Ca2MnRh4P3 [P-4m2] by DFT (r2SCAN) -> occupation n_3d per Mn atom 5.6, DOS-weighted average of E − EF over occupied Mn 3d states -2.91 eV, occupation n_4d per Rh atom 8.5, DOS-weighted average of E − EF over occupied Rh 4d states -3.18 eV, occupation n_3p per P atom 3.8, DOS-weighted average of E − EF over occupied P 3p states -4.59 eV
Ba3InTc2O9 [P63/mmc] by DFT (r2SCAN) -> occupation n_5p per Ba atom 5.9, DOS-weighted average of E − EF over occupied Ba 5p states -11.98 eV, occupation n_5s per In atom 0.5, DOS-weighted average of E − EF over occupied In 5s states -7.12 eV, occupation n_5p per In atom 0.7, DOS-weighted average of E − EF over occupied In 5p states -4.98 eV
CoFe9Mn3 [P1, #1] by DFT (r2SCAN) -> occupation n_3d per Mn atom 5.7, DOS-weighted average of E − EF over occupied Mn 3d states -2.58 eV, occupation n_3d per Fe atom 6.8, DOS-weighted average of E − EF over occupied Fe 3d states -2.43 eV, occupation n_3d per Co atom 7.7, DOS-weighted average of E − EF over occupied Co 3d states -2.75 eV
Ag2AsS4Sb [Imma, #74] by DFT (r2SCAN) -> occupation n_4d per Ag atom 9.8, DOS-weighted average of E − EF over occupied Ag 4d states -4.14 eV, occupation n_5s per Sb atom 1.9, DOS-weighted average of E − EF over occupied Sb 5s states -8.79 eV, occupation n_5p per Sb atom 2.3, occupation n_4s per As atom 2.0
La2USe5 [Pnma] by r2SCAN+rVV10 -> occupation n_5d per La atom 1.8, occupation n_4f per La atom 0.2, centroid of the occupied La 4f PDOS (E_VBM = 0) -2.10 eV, occupation n_6d per U atom 2.4, occupation n_5f per U atom 2.9, centroid of the occupied U 5f PDOS (E_VBM = 0) -0.89 eV
Ag5Br4Cl2 [C2/m, #12] by r2SCAN+rVV10 -> occupation n_4d per Ag atom 9.8, DOS-weighted average of E − EF over occupied Ag 4d states -2.52 eV, occupation n_4p per Br atom 5.5, DOS-weighted average of E − EF over occupied Br 4p states -2.49 eV, occupation n_3p per Cl atom 5.6, DOS-weighted average of E − EF over occupied Cl 3p states -3.44 eV
La2N4Np [Pbam, #55] by DFT (r2SCAN) -> occupation n_5f per Np atom 3.8, centroid of the occupied Np 5f PDOS (E_VBM = 0) -1.13 eV, occupation n_2p per N atom 3.8, centroid of the occupied N 2p PDOS (E_VBM = 0) -2.04 eV
CTeY4 [C2/c, #15] by DFT (r2SCAN) -> occupation n_4d per Y atom 2.0, occupation n_2p per C atom 3.3, DOS-weighted average of E − EF over occupied C 2p states -2.26 eV, occupation n_5s per Te atom 1.6, DOS-weighted average of E − EF over occupied Te 5s states -12.47 eV, occupation n_5p per Te atom 4.5
Ag2CuO6Se2 [C2/m, #12] by r2SCAN+U+rVV10 -> occupation n_4d per Ag atom 9.9, centroid of the occupied Ag 4d PDOS (E_VBM = 0) -1.89 eV, occupation n_3d per Cu atom 9.2, centroid of the occupied Cu 3d PDOS (E_VBM = 0) -4.04 eV, occupation n_4p per Se atom 2.1, centroid of the occupied Se 4p PDOS (E_VBM = 0) -5.61 eV
Pb(OH)At [Pnma] by DFT (r2SCAN) -> occupation n_1s per H atom 0.3, centroid of the occupied H 1s PDOS (E_VBM = 0) -6.39 eV, occupation n_6p per At atom 5.3, centroid of the occupied At 6p PDOS (E_VBM = 0) -1.17 eV
RbAlAs2O7 [P-1] by DFT (r2SCAN) -> occupation n_4p per As atom 1.2, centroid of the occupied As 4p PDOS (E_VBM = 0) -4.81 eV, occupation n_2p per O atom 5.0, centroid of the occupied O 2p PDOS (E_VBM = 0) -2.35 eV
C13H7Cl3O3 [P-1, #2] by r2SCAN+rVV10 -> occupation n_3p per Cl atom 5.0, centroid of the occupied Cl 3p PDOS (E_VBM = 0) -3.48 eV
W2MoTe4Se2 [P3m1] by r2SCAN+rVV10 -> occupation n_5p per Te atom 4.1, centroid of the occupied Te 5p PDOS (E_VBM = 0) -3.24 eV, occupation n_4p per Se atom 4.3, centroid of the occupied Se 4p PDOS (E_VBM = 0) -3.98 eV
AgCu2MnS4 [I-42m, #121] by DFT (r2SCAN) -> occupation n_3p per S atom 4.8, DOS-weighted average of E − EF over occupied S 3p states -3.49 eV
ErZn2 [Imma, #74] by DFT (r2SCAN) -> occupation n_5d per Er atom 2.7, DOS-weighted average of E − EF over occupied Er 5d states -2.02 eV, occupation n_3d per Zn atom 9.9, DOS-weighted average of E − EF over occupied Zn 3d states -7.28 eV
Gd2O7Si2 [P-1, #2] by DFT (r2SCAN) -> occupation n_5d per Gd atom 1.1, centroid of the occupied Gd 5d PDOS (E_VBM = 0) -3.10 eV, occupation n_4f per Gd atom 7.1, centroid of the occupied Gd 4f PDOS (E_VBM = 0) -2.47 eV, occupation n_3p per Si atom 0.9, centroid of the occupied Si 3p PDOS (E_VBM = 0) -4.27 eV
La3Mg2O9Sb [P21/c, #14] by DFT (r2SCAN) -> occupation n_5d per La atom 1.2, centroid of the occupied La 5d PDOS (E_VBM = 0) -2.33 eV, occupation n_4f per La atom 0.2, centroid of the occupied La 4f PDOS (E_VBM = 0) -1.46 eV, occupation n_5s per Sb atom 0.7, centroid of the occupied Sb 5s PDOS (E_VBM = 0) -7.84 eV
C10H13N3O7 [P21, #4] by r2SCAN+rVV10 -> occupation n_2p per C atom 2.7, centroid of the occupied C 2p PDOS (E_VBM = 0) -4.77 eV, occupation n_1s per H atom 0.6, centroid of the occupied H 1s PDOS (E_VBM = 0) -5.63 eV, occupation n_2p per O atom 4.4, centroid of the occupied O 2p PDOS (E_VBM = 0) -3.26 eV
Al4LaSc [R-3m, #166] by DFT (r2SCAN) -> occupation n_3p per Al atom 2.2, DOS-weighted average of E − EF over occupied Al 3p states -3.10 eV
AgNb2F12 [P-1] by r2SCAN+rVV10 -> occupation n_4d per Ag atom 9.2, centroid of the occupied Ag 4d PDOS (E_VBM = 0) -1.92 eV, occupation n_4d per Nb atom 2.2, centroid of the occupied Nb 4d PDOS (E_VBM = 0) -4.37 eV, occupation n_2p per F atom 5.5, centroid of the occupied F 2p PDOS (E_VBM = 0) -2.91 eV
KCaMoF6 [P-31c] by r2SCAN+U -> occupation n_3p per K atom 6.0, centroid of the occupied K 3p PDOS (E_VBM = 0) -11.69 eV, occupation n_4d per Mo atom 3.8, centroid of the occupied Mo 4d PDOS (E_VBM = 0) -2.35 eV, occupation n_2p per F atom 5.7, centroid of the occupied F 2p PDOS (E_VBM = 0) -4.08 eV
Cs2Pa3PuO12 [R-3m] by DFT (r2SCAN) -> occupation n_5p per Cs atom 5.9, centroid of the occupied Cs 5p PDOS (E_VBM = 0) -6.91 eV, occupation n_6d per Pa atom 1.5, centroid of the occupied Pa 6d PDOS (E_VBM = 0) -2.82 eV, occupation n_5f per Pa atom 1.5, centroid of the occupied Pa 5f PDOS (E_VBM = 0) -1.56 eV
CN2OZr4 [P2/m, #10] by DFT (r2SCAN) -> occupation n_2p per N atom 4.1, DOS-weighted average of E − EF over occupied N 2p states -5.40 eV
MnFe2CuN [P4/mmm] by DFT (r2SCAN) -> occupation n_2p per N atom 4.4, DOS-weighted average of E − EF over occupied N 2p states -6.67 eV
Ga4PtRh3Sr2 [P-4m2, #115] by DFT (r2SCAN) -> occupation n_4d per Rh atom 8.5, DOS-weighted average of E − EF over occupied Rh 4d states -2.35 eV, occupation n_5d per Pt atom 9.1, DOS-weighted average of E − EF over occupied Pt 5d states -3.60 eV, occupation n_4s per Ga atom 1.3, DOS-weighted average of E − EF over occupied Ga 4s states -6.75 eV
In4RuSc5 [P4/mmm, #123] by DFT (r2SCAN) -> occupation n_3d per Sc atom 1.9, DOS-weighted average of E − EF over occupied Sc 3d states -1.67 eV, occupation n_4d per Ru atom 7.5, DOS-weighted average of E − EF over occupied Ru 4d states -2.21 eV, occupation n_5s per In atom 1.2, DOS-weighted average of E − EF over occupied In 5s states -5.94 eV
CNb2 [Pbcn, #60] by DFT (r2SCAN) -> occupation n_4d per Nb atom 4.0, DOS-weighted average of E − EF over occupied Nb 4d states -2.44 eV, occupation n_2p per C atom 3.2, DOS-weighted average of E − EF over occupied C 2p states -3.97 eV
Ba3BiNaO6 [R-3c, #167] by DFT (r2SCAN) -> occupation n_5p per Ba atom 5.9, centroid of the occupied Ba 5p PDOS (E_VBM = 0) -10.47 eV, occupation n_6s per Bi atom 1.0, centroid of the occupied Bi 6s PDOS (E_VBM = 0) -7.84 eV, occupation n_6p per Bi atom 1.2, centroid of the occupied Bi 6p PDOS (E_VBM = 0) -3.07 eV
C8H13NO5S [Cmc21] by r2SCAN+rVV10 -> occupation n_2p per C atom 2.5, centroid of the occupied C 2p PDOS (E_VBM = 0) -6.12 eV, occupation n_1s per H atom 0.6, centroid of the occupied H 1s PDOS (E_VBM = 0) -5.89 eV, occupation n_2p per O atom 4.5, centroid of the occupied O 2p PDOS (E_VBM = 0) -4.51 eV
Ca2AgGa2 [C2/m] by DFT (r2SCAN) -> occupation n_4d per Ag atom 9.8, DOS-weighted average of E − EF over occupied Ag 4d states -5.16 eV, occupation n_4s per Ga atom 1.4, DOS-weighted average of E − EF over occupied Ga 4s states -6.12 eV, occupation n_4p per Ga atom 2.9, DOS-weighted average of E − EF over occupied Ga 4p states -1.82 eV
Cs3NbOS3 [R3m, #160] by r2SCAN+rVV10 -> occupation n_3p per S atom 4.9, centroid of the occupied S 3p PDOS (E_VBM = 0) -1.02 eV
In5PtY [P4/mmm, #123] by DFT (r2SCAN) -> occupation n_5p per In atom 2.0, DOS-weighted average of E − EF over occupied In 5p states -3.64 eV